HSE06 + spin-orbit coupling predicts that free carriers (electrons) in BaTl2 [P63/mmc, No. 194] has a S (600 K, doping 1e+18 cm⁻³) of -29 μV K⁻¹, a S (600 K, doping 1e+19 cm⁻³) of -30 μV K⁻¹, a S (600 K, doping 1e+20 cm⁻³) of -46 μV K⁻¹ and a S (600 K, doping 1e+21 cm⁻³) of -73 μV K⁻¹.
r2SCAN + spin-orbit coupling gives free carriers (electrons) in sodium germanate [Cmc21, No. 36] a S (600 K, doping 1e+18 cm⁻³) of -477 μV K⁻¹, a S (600 K, doping 1e+19 cm⁻³) of -282 μV K⁻¹ and a S (600 K, doping 1e+20 cm⁻³) of -112 μV K⁻¹.
r2SCAN + spin-orbit coupling gives holes in CdZnSe2 [Cm] a S (600 K, doping 1e+18 cm⁻³) of 601 μV K⁻¹, a S (600 K, doping 1e+19 cm⁻³) of 405 μV K⁻¹, a S (600 K, doping 1e+20 cm⁻³) of 222 μV K⁻¹ and a S (600 K, doping 1e+21 cm⁻³) of 90 μV K⁻¹.
HSE06 + spin-orbit coupling predicts that free carriers (electrons) in RbLaO2 [R-3m, No. 166] has a S (600 K, doping 1e+18 cm⁻³) of -632 μV K⁻¹, a S (600 K, doping 1e+19 cm⁻³) of -434 μV K⁻¹, a S (600 K, doping 1e+20 cm⁻³) of -241 μV K⁻¹ and a S (600 K, doping 1e+21 cm⁻³) of -89 μV K⁻¹.
r2SCAN + spin-orbit coupling gives free carriers (electrons) in silver indium selenide [R3m, No. 160] (remark: The undoped crystal's own electrons and holes change the coefficient by 10 μV/K or more up to 10²⁰ per cm³ at 300 K, up to 10²⁰ at 600 K and up to 10²⁰ at 900 K, and the second set's often at heavier doping and lower temperature too. Those values hang on the overlap, and on giving electrons and holes the same relaxation time. r2SCAN can close a real gap. HSE06 gives these bands no gap) a S (600 K, doping 1e+18 cm⁻³) of -25 μV K⁻¹, a S (600 K, doping 1e+19 cm⁻³) of -26 μV K⁻¹, a S (600 K, doping 1e+20 cm⁻³) of -33 μV K⁻¹ and a S (600 K, doping 1e+21 cm⁻³) of -30 μV K⁻¹.
r2SCAN + spin-orbit coupling gives hole transport in Ag2MgSnSe4 [I-4, No. 82] (remark: The undoped crystal's own electrons and holes change the coefficient by 10 μV/K or more up to 10¹⁹ per cm³ at 900 K, and the second set's often at heavier doping and lower temperature too. Those values hang on the gap, and on giving electrons and holes the same relaxation time. r2SCAN usually makes a gap too narrow. HSE06 gives these bands a gap of 1.27 eV) a S (600 K, doping 1e+18 cm⁻³) of 628 μV K⁻¹, a S (600 K, doping 1e+19 cm⁻³) of 435 μV K⁻¹, a S (600 K, doping 1e+20 cm⁻³) of 254 μV K⁻¹ and a S (600 K, doping 1e+21 cm⁻³) of 120 μV K⁻¹.
r2SCAN + spin-orbit coupling gives free carriers (electrons) in c-boron nitride a S (600 K, doping 1e+18 cm⁻³) of -566 μV K⁻¹, a S (600 K, doping 1e+19 cm⁻³) of -369 μV K⁻¹, a S (600 K, doping 1e+20 cm⁻³) of -182 μV K⁻¹ and a S (600 K, doping 1e+21 cm⁻³) of -53 μV K⁻¹.
HSE06 + spin-orbit coupling predicts that free carriers (electrons) in magnesium zirconate [R3c, No. 161] has a S (600 K, doping 1e+18 cm⁻³) of -825 μV K⁻¹, a S (600 K, doping 1e+19 cm⁻³) of -626 μV K⁻¹, a S (600 K, doping 1e+20 cm⁻³) of -428 μV K⁻¹ and a S (600 K, doping 1e+21 cm⁻³) of -232 μV K⁻¹.
r2SCAN + spin-orbit coupling gives electrons in Zn2TiO4 [Imma] a S (600 K, doping 1e+18 cm⁻³) of -618 μV K⁻¹, a S (600 K, doping 1e+19 cm⁻³) of -421 μV K⁻¹, a S (600 K, doping 1e+20 cm⁻³) of -234 μV K⁻¹ and a S (600 K, doping 1e+21 cm⁻³) of -100 μV K⁻¹.
HSE06 + spin-orbit coupling predicts that free carriers (electrons) in Bi2SeS2 [Immm, No. 71] has a S (600 K, doping 1e+18 cm⁻³) of -326 μV K⁻¹, a S (600 K, doping 1e+19 cm⁻³) of -300 μV K⁻¹, a S (600 K, doping 1e+20 cm⁻³) of -145 μV K⁻¹ and a S (600 K, doping 1e+21 cm⁻³) of -52 μV K⁻¹.
r2SCAN + spin-orbit coupling gives hole transport in In2SnTe4 [I-4, No. 82] (remark: The undoped crystal's own electrons and holes change the coefficient by 10 μV/K or more up to 10¹⁹ per cm³ at 600 K and up to 10¹⁹ at 900 K, and the second set's often at heavier doping and lower temperature too. Those values, of which some even have their sign reversed, hang on the gap, and on giving electrons and holes the same relaxation time. r2SCAN usually makes a gap too narrow. HSE06 gives these bands a gap of 0.66 eV) a S (600 K, doping 1e+18 cm⁻³) of 216 μV K⁻¹, a S (600 K, doping 1e+19 cm⁻³) of 455 μV K⁻¹, a S (600 K, doping 1e+20 cm⁻³) of 275 μV K⁻¹ and a S (600 K, doping 1e+21 cm⁻³) of 101 μV K⁻¹.
HSE06 + spin-orbit coupling gives free carriers (electrons) in Cu2MgSnTe4 [I-4, No. 82] a S (600 K, doping 1e+18 cm⁻³) of -469 μV K⁻¹, a S (600 K, doping 1e+19 cm⁻³) of -298 μV K⁻¹, a S (600 K, doping 1e+20 cm⁻³) of -134 μV K⁻¹ and a S (600 K, doping 1e+21 cm⁻³) of -60 μV K⁻¹.
r2SCAN + spin-orbit coupling gives hole transport in MgH4C4O6 [C2/c, No. 15] (remark: The holes are so heavy that they may hop rather than move in bands, which the calculation assumes) a S (600 K, doping 1e+18 cm⁻³) of 783 μV K⁻¹, a S (600 K, doping 1e+19 cm⁻³) of 584 μV K⁻¹, a S (600 K, doping 1e+20 cm⁻³) of 386 μV K⁻¹ and a S (600 K, doping 1e+21 cm⁻³) of 184 μV K⁻¹.
r2SCAN + spin-orbit coupling gives holes in K2UGeO6 [P42/m] a S (600 K, doping 1e+18 cm⁻³) of 741 μV K⁻¹, a S (600 K, doping 1e+19 cm⁻³) of 543 μV K⁻¹, a S (600 K, doping 1e+20 cm⁻³) of 345 μV K⁻¹ and a S (600 K, doping 1e+21 cm⁻³) of 155 μV K⁻¹.
r2SCAN + spin-orbit coupling gives free carriers (electrons) in ZnGeAsP [I212121, No. 24] a S (600 K, doping 1e+18 cm⁻³) of -591 μV K⁻¹, a S (600 K, doping 1e+19 cm⁻³) of -396 μV K⁻¹, a S (600 K, doping 1e+20 cm⁻³) of -220 μV K⁻¹ and a S (600 K, doping 1e+21 cm⁻³) of -93 μV K⁻¹.
r2SCAN + spin-orbit coupling gives hole transport in chalcopyrite CuBSe2 a S (600 K, doping 1e+18 cm⁻³) of 582 μV K⁻¹, a S (600 K, doping 1e+19 cm⁻³) of 389 μV K⁻¹, a S (600 K, doping 1e+20 cm⁻³) of 224 μV K⁻¹ and a S (600 K, doping 1e+21 cm⁻³) of 118 μV K⁻¹.
HSE06 + spin-orbit coupling predicts that hole transport in delafossite copper tantalum nitride has a S (600 K, doping 1e+18 cm⁻³) of 520 μV K⁻¹, a S (600 K, doping 1e+19 cm⁻³) of 333 μV K⁻¹, a S (600 K, doping 1e+20 cm⁻³) of 215 μV K⁻¹ and a S (600 K, doping 1e+21 cm⁻³) of 159 μV K⁻¹.
HSE06 + spin-orbit coupling gives holes in KNaThF6 [P-3] (remark: The holes are so heavy that they may hop rather than move in bands, which the calculation assumes) a S (600 K, doping 1e+18 cm⁻³) of 851 μV K⁻¹, a S (600 K, doping 1e+19 cm⁻³) of 653 μV K⁻¹, a S (600 K, doping 1e+20 cm⁻³) of 454 μV K⁻¹ and a S (600 K, doping 1e+21 cm⁻³) of 254 μV K⁻¹.
r2SCAN + spin-orbit coupling predicts that hole transport in AgCuGa2O4 [P-6m2, No. 187] (remark: The undoped crystal's own electrons and holes change the coefficient by 10 μV/K or more up to 10¹⁹ per cm³ at 600 K and up to 10²⁰ at 900 K, and the second set's often at heavier doping and lower temperature too. Those values, of which some even have their sign reversed, hang on the gap, and on giving electrons and holes the same relaxation time. r2SCAN usually makes a gap too narrow. HSE06 gives these bands a gap of 1.64 eV) has a S (600 K, doping 1e+18 cm⁻³) of 16 μV K⁻¹, a S (600 K, doping 1e+19 cm⁻³) of 596 μV K⁻¹, a S (600 K, doping 1e+20 cm⁻³) of 428 μV K⁻¹ and a S (600 K, doping 1e+21 cm⁻³) of 224 μV K⁻¹.
r2SCAN + spin-orbit coupling gives electrons in MgInGaF6 [P312] a S (600 K, doping 1e+18 cm⁻³) of -678 μV K⁻¹, a S (600 K, doping 1e+19 cm⁻³) of -480 μV K⁻¹, a S (600 K, doping 1e+20 cm⁻³) of -285 μV K⁻¹ and a S (600 K, doping 1e+21 cm⁻³) of -112 μV K⁻¹.
HSE06 + spin-orbit coupling gives free carriers (electrons) in As2Te2S [P-1, No. 2] a S (600 K, doping 1e+18 cm⁻³) of -582 μV K⁻¹, a S (600 K, doping 1e+19 cm⁻³) of -388 μV K⁻¹, a S (600 K, doping 1e+20 cm⁻³) of -205 μV K⁻¹ and a S (600 K, doping 1e+21 cm⁻³) of -43 μV K⁻¹.
HSE06 + spin-orbit coupling gives free carriers (electrons) in Li2NbO3 [C2/m, No. 12] a S (600 K, doping 1e+18 cm⁻³) of -723 μV K⁻¹, a S (600 K, doping 1e+19 cm⁻³) of -525 μV K⁻¹, a S (600 K, doping 1e+20 cm⁻³) of -328 μV K⁻¹ and a S (600 K, doping 1e+21 cm⁻³) of -140 μV K⁻¹.
HSE06 + spin-orbit coupling predicts that holes in Ca2GeSe3 [Immm] has a S (600 K, doping 1e+18 cm⁻³) of 698 μV K⁻¹, a S (600 K, doping 1e+19 cm⁻³) of 500 μV K⁻¹, a S (600 K, doping 1e+20 cm⁻³) of 301 μV K⁻¹ and a S (600 K, doping 1e+21 cm⁻³) of 97 μV K⁻¹.
HSE06 + spin-orbit coupling gives hole transport in molybdenum ditelluride [P-6m2, No. 187] a S (600 K, doping 1e+18 cm⁻³) of 639 μV K⁻¹, a S (600 K, doping 1e+19 cm⁻³) of 441 μV K⁻¹, a S (600 K, doping 1e+20 cm⁻³) of 250 μV K⁻¹ and a S (600 K, doping 1e+21 cm⁻³) of 95 μV K⁻¹.
HSE06 + spin-orbit coupling predicts that electrons in Th3Sb4 [I-43d] has a S (600 K, doping 1e+18 cm⁻³) of 14 μV K⁻¹, a S (600 K, doping 1e+19 cm⁻³) of -25 μV K⁻¹, a S (600 K, doping 1e+20 cm⁻³) of -105 μV K⁻¹ and a S (600 K, doping 1e+21 cm⁻³) of -65 μV K⁻¹.
HSE06 + spin-orbit coupling gives free carriers (electrons) in Cu2GaAlSe2S2 [C2, No. 5] a S (600 K, doping 1e+18 cm⁻³) of -375 μV K⁻¹, a S (600 K, doping 1e+19 cm⁻³) of -189 μV K⁻¹ and a S (600 K, doping 1e+20 cm⁻³) of -64 μV K⁻¹.
r2SCAN + spin-orbit coupling gives free carriers (electrons) in AgAlGeO4 [I-4, No. 82] a S (600 K, doping 1e+18 cm⁻³) of -468 μV K⁻¹, a S (600 K, doping 1e+19 cm⁻³) of -273 μV K⁻¹ and a S (600 K, doping 1e+20 cm⁻³) of -106 μV K⁻¹.
r2SCAN + spin-orbit coupling predicts that free carriers (electrons) in LiRhO2 [Fd-3m, No. 227] has a S (600 K, doping 1e+18 cm⁻³) of -749 μV K⁻¹, a S (600 K, doping 1e+19 cm⁻³) of -551 μV K⁻¹, a S (600 K, doping 1e+20 cm⁻³) of -354 μV K⁻¹ and a S (600 K, doping 1e+21 cm⁻³) of -168 μV K⁻¹.
r2SCAN + spin-orbit coupling predicts that hole transport in Pd3V2S8 [P-3m1, No. 164] (remark: The undoped crystal's own electrons and holes change the coefficient by 10 μV/K or more up to 10¹⁹ per cm³ at 900 K, and the second set's often at heavier doping and lower temperature too. Those values hang on the gap, and on giving electrons and holes the same relaxation time. r2SCAN usually makes a gap too narrow. HSE06 gives these bands a gap of 1.71 eV) has a S (600 K, doping 1e+18 cm⁻³) of 756 μV K⁻¹, a S (600 K, doping 1e+19 cm⁻³) of 559 μV K⁻¹, a S (600 K, doping 1e+20 cm⁻³) of 362 μV K⁻¹ and a S (600 K, doping 1e+21 cm⁻³) of 174 μV K⁻¹.
r2SCAN + spin-orbit coupling gives hole transport in CaAu2O4 [I41/a, No. 88] a S (600 K, doping 1e+18 cm⁻³) of 784 μV K⁻¹, a S (600 K, doping 1e+19 cm⁻³) of 587 μV K⁻¹, a S (600 K, doping 1e+20 cm⁻³) of 392 μV K⁻¹ and a S (600 K, doping 1e+21 cm⁻³) of 221 μV K⁻¹.
HSE06 + spin-orbit coupling gives holes in Sr2SnTe2S2 [P21/m] a S (600 K, doping 1e+18 cm⁻³) of 502 μV K⁻¹, a S (600 K, doping 1e+19 cm⁻³) of 308 μV K⁻¹, a S (600 K, doping 1e+20 cm⁻³) of 138 μV K⁻¹ and a S (600 K, doping 1e+21 cm⁻³) of 32 μV K⁻¹.
r2SCAN + spin-orbit coupling predicts that electrons in Pb2VO2F5 [P-1] (remark: The electrons are so heavy that they may hop rather than move in bands, which the calculation assumes) has a S (600 K, doping 1e+18 cm⁻³) of -758 μV K⁻¹, a S (600 K, doping 1e+19 cm⁻³) of -560 μV K⁻¹, a S (600 K, doping 1e+20 cm⁻³) of -361 μV K⁻¹ and a S (600 K, doping 1e+21 cm⁻³) of -161 μV K⁻¹.